Crystal; Symmetry; Theory; Result
Y4MgZn; P4/mmm; r2SCAN meta-GGA; "average partial charge on magnesium by Bader partitioning -1.00 e; average partial charge on zinc by Bader partitioning -1.65 e"
Cu4CrTe4; I-42m; r2SCAN meta-GGA; "average partial charge on copper by Bader partitioning 0.19 e; average partial charge on chromium by Bader partitioning 0.91 e; average partial charge on tellurium by Bader partitioning -0.42 e"
CaLa2Rh4Sb3; P-4m2; r2SCAN meta-GGA; "average partial charge on calcium by Bader partitioning 1.24 e; average partial charge on lanthanum by Bader partitioning 1.57 e; average partial charge on rhodium by Bader partitioning -0.92 e; average partial charge on antimony by Bader partitioning -0.23 e"
SrLaPd4Sn2; P-6m2; r2SCAN meta-GGA; "average partial charge on strontium by Bader partitioning 1.42 e; average partial charge on lanthanum by Bader partitioning 1.62 e; average partial charge on palladium by Bader partitioning -0.81 e; average partial charge on tin by Bader partitioning 0.09 e"
Cs2VBr4Cl2; Fmmm; r2SCAN+U+rVV10; "average partial charge on cesium by Bader partitioning 0.86 e; average partial charge on vanadium by Bader partitioning 1.83 e; average partial charge on bromine by Bader partitioning -0.58 e; average partial charge on chlorine by Bader partitioning -0.62 e"
Ca2ZnGa6; C2/m; r2SCAN meta-GGA; "average partial charge on calcium by Bader partitioning 1.34 e; average partial charge on zinc by Bader partitioning -0.16 e; average partial charge on gallium by Bader partitioning -0.42 e"
NaCa3PtO6; R-3c; r2SCAN meta-GGA; "average partial charge on sodium by Bader partitioning 0.85 e; average partial charge on calcium by Bader partitioning 1.59 e; average partial charge on platinum by Bader partitioning 1.66 e; average partial charge on oxygen by Bader partitioning -1.21 e"
C18H26K2N2O4S4; P-1; r2SCAN+rVV10; "average partial charge on potassium by Bader partitioning 0.86 e; average partial charge on carbon by Bader partitioning 0.05 e; average partial charge on oxygen by Bader partitioning -1.25 e; average partial charge on nitrogen by Bader partitioning -1.24 e; average partial charge on hydrogen by Bader partitioning 0.22 e; average partial charge on sulfur by Bader partitioning -0.24 e"